Computed values

Q: What does DFT-r2SCAN give for N2OTi6 [P-31m, #162]?
A: The Ti 3d PDOS per atom integrated over occupied states is 2.7, the EF-referenced center of mass of the occupied Ti 3d partial DOS is -1.76 eV, the O 2p PDOS per atom integrated over occupied states is 4.9, the EF-referenced center of mass of the occupied O 2p partial DOS is -7.35 eV, the N 2p PDOS per atom integrated over occupied states is 4.2 and the EF-referenced center of mass of the occupied N 2p partial DOS is -5.20 eV.

Task: estimate the r2SCAN+rVV10 result for C16H18OS [P-1, #2].
Answer: C 2p PDOS per atom integrated over occupied states 2.9, centre of gravity of the occupied C 2p states with respect to the top of the valence band -4.41 eV, H 1s PDOS per atom integrated over occupied states 0.7, centre of gravity of the occupied H 1s states with respect to the top of the valence band -5.30 eV, O 2p PDOS per atom integrated over occupied states 4.6 and centre of gravity of the occupied O 2p states with respect to the top of the valence band -3.76 eV